Task: estimate the r2SCAN+rVV10 result for weinschenkite (YPO$_4$·2H$_2$O).
Answer: in-plane m$_e$* 0.55 m_e, density-of-states mass of conduction electrons 0.55 m_e, N$_c$ at room temperature 1e+19 per cm³, energy of the next conduction band above the lowest one 0.33 eV, hole effective mass m$_h$* 7.9 m_e and hole effective mass parallel to the layers 7.3 m_e

Q: What does r2SCAN+rVV10 give for orthorhombic LaBi$_3$O$_4$Br$_4$ (space group Amm2)?
A: The in-plane m$_e$* is 0.28 m_e, the density-of-states mass of conduction electrons is 0.33 m_e, the N$_c$ at room temperature is 4.8e+18 per cm³, the energy of the next conduction band above the lowest one is 1.58 eV, the hole effective mass m$_h$* is 2.0 m_e and the hole effective mass parallel to the layers is 1.6 m_e.

Q: What does r2SCAN+rVV10 give for GaAlS3 (space group Cmc21)?
A: The in-plane m$_e$* is 0.37 m_e, the density-of-states mass of conduction electrons is 1.0 m_e, the N$_c$ at room temperature is 2.5e+19 per cm³, the energy of the next conduction band above the lowest one is 0.27 eV, the hole effective mass m$_h$* is 1.2 m_e and the hole effective mass parallel to the layers is 2.3 m_e.

Task: estimate the r2SCAN+rVV10 result for Rh2Se2BrCl (space group Cm).
Answer: in-plane m$_e$* 0.45 m_e, density-of-states mass of conduction electrons 1.0 m_e, N$_c$ at room temperature 2.6e+19 per cm³, energy of the next conduction band above the lowest one 0.40 eV, hole effective mass m$_h$* 1.4 m_e and hole effective mass parallel to the layers 1.5 m_e